When orthorhombic K2Mn3S4 in Ibam is calculated with r2SCAN meta-GGA, the total magnetic moment per formula unit is 15.00 μB.

When orthorhombic CoPt2Ni in Pmmm is calculated with DFT (PBEsol), the total magnetic moment per formula unit is 3.20 μB.

When cubic Rb2TlSbBr6 in Fm-3m is calculated with r2SCAN+rVV10, the total magnetic moment per formula unit is 0.00 μB.

We ran r2SCAN meta-GGA on Ti4FeNi in F-43m and found that its total magnetic moment per formula unit is 0.20 μB.

We ran BEEF-vdW on orthorhombic Ru6Co6CuNi3 in Fmm2 (remark: another spin order may be lower) and found that its total magnetic moment per formula unit is 12.09 μB.

We ran r2SCAN meta-GGA on Fe2Ni3Pd3 in Pmmm and found that its total magnetic moment per formula unit is 10.01 μB.

We ran r2SCAN meta-GGA on La2SeS2 in P-3m1 and found that its total magnetic moment per formula unit is 0.00 μB.

When tetragonal CrN in P42/mmc is calculated with r2SCAN meta-GGA, the total magnetic moment per formula unit is 0.00 μB.

We ran r2SCAN+rVV10 on monoclinic Cs2NpO2Br4 in C2/m and found that its total magnetic moment per formula unit is 0.00 μB.

We ran r2SCAN+rVV10 on Ag3TeS in P21/c and found that its total magnetic moment per formula unit is 0.00 μB.

We ran r2SCAN meta-GGA on hexagonal Hf2NiSiP in P63/mmc and found that its total magnetic moment per formula unit is 0.00 μB.

When tetragonal BeF2 in I-4 is calculated with r2SCAN meta-GGA, the total magnetic moment per formula unit is 0.00 μB.

We ran r2SCAN+rVV10 on SrCa2P2 in P-3m1 and found that its total magnetic moment per formula unit is 0.00 μB.

When rhombohedral RbBaF3 in R-3 is calculated with r2SCAN meta-GGA, the total magnetic moment per formula unit is 0.00 μB.

We ran r2SCAN meta-GGA on orthorhombic Mn2Fe3Ni7 in Fmmm (remark: doubtful: it relaxed to a cell whose proportions differ from the given one's by over 8%; another spin order may be lower) and found that its total magnetic moment per formula unit is 21.62 μB.

When tetragonal BaMg5As4 in I-4m2 is calculated with HSEsol, the total magnetic moment per formula unit is 0.00 μB.

We ran r2SCAN meta-GGA on cubic MnFeIn2 in Fm-3m (remark: another spin order may be lower) and found that its total magnetic moment per formula unit is 6.16 μB.

We ran r2SCAN meta-GGA on hexagonal Mn2CoGe2 in P-6m2 and found that its total magnetic moment per formula unit is 0.00 μB.

When monoclinic CsGeBr2Cl in Cm is calculated with rev-vdW-DF2, the total magnetic moment per formula unit is 0.00 μB.

We ran DFT (PBEsol) on tetragonal LiAu4 in I4/m and found that its total magnetic moment per formula unit is 0.00 μB.

When Sc2Sn in P4/nmm is calculated with r2SCAN meta-GGA, the total magnetic moment per formula unit is 0.00 μB.

When monoclinic ZnNi2ZrO5 in Pc is calculated with r2SCAN+U, the total magnetic moment per formula unit is 0.00 μB.

We ran r2SCAN meta-GGA on orthorhombic SiO in C2221 and found that its total magnetic moment per formula unit is 0.00 μB.

When SrPt2AuO6 in Cmmm is calculated with r2SCAN meta-GGA, the total magnetic moment per formula unit is 0.00 μB.

When trigonal PbS2 in P-3m1 is calculated with r2SCAN+rVV10, the total magnetic moment per formula unit is 0.00 μB.

When hexagonal KZrS2 in P63/mmc is calculated with DFT (PBE), the total magnetic moment per formula unit is 0.65 μB.

We ran r2SCAN+rVV10 on tetragonal CuAuI2 in I-42d and found that its total magnetic moment per formula unit is 0.00 μB.

When B2 RbH is calculated with r2SCAN+rVV10, the total magnetic moment per formula unit is 0.00 μB.

We ran r2SCAN+rVV10 on Li4CdWN4 in I-42m and found that its total magnetic moment per formula unit is 0.00 μB.

We ran r2SCAN+rVV10 on tetragonal Bi3Cu4O4S4 in I4/mmm and found that its total magnetic moment per formula unit is 0.00 μB.

When cubic TiTa2Re in Fm-3m is calculated with r2SCAN meta-GGA, the total magnetic moment per formula unit is 0.00 μB.

We ran vdW-DF on tetragonal NiFe in P4/nmm and found that its total magnetic moment per formula unit is 3.13 μB.